DFT results

formula  space group  functional  remark  E_form [eV/atom]  expt.
La12ZnAl3  No. 123  DFT-r2SCAN  -  -0.2  -
K2O2  Cmce  DFT-PBE  -  -1.0  formation enthalpy -494.1 kJ/mol (298.15 K)
copper(II) aluminate  No. 8  DFT-r2SCAN  -  -2.5  CuAl2O4 (Fd-3m): formation enthalpy -1823 kJ/mol (298 K)
Y4InTe2S  No. 139  DFT-HSE06  doubtful: it includes the strain energy of another functional's geometry  -1.4  -
Cs3K3MnBr8  R-3m  r²SCAN+U+rVV10  -  -1.8  -
Cs2Li2Cd2Te3Se  No. 5  r²SCAN+D3(BJ)-ATM  -  -1.1  -
Nb2V3Ni  No. 166  DFT-PBEsol  -  -0.1  -
Y3Mg3PdCuAu  No. 174  DFT-r2SCAN  -  -0.6  -
diphosphorus pentaselenide  No. 14  BEEF-vdW  -  0.0  -
Fe2Al3Si  P4mm  DFT-r2SCAN  -  -0.3  -
rhodium(II) oxide  No. 166  DFT-r2SCAN  -  -0.6  RhO (phase not stated): formation enthalpy -21.7 kcal/mol (298 K)
Hg2CdS3  No. 9  r²SCAN+rVV10  -  -0.4  -
C22H18CdN8O8  P-1  r²SCAN+rVV10  -  -0.2  -
ScZr2Se  No. 63  DFT-r2SCAN  -  -0.8  -
Rb4CsI5  Immm  DFT (LDA)  doubtful: it includes the strain energy of another functional's geometry  -1.8  -
Ni3Te2Se4  C2/m  DFT-HSE06  doubtful: it includes the strain energy of another functional's geometry  -0.2  -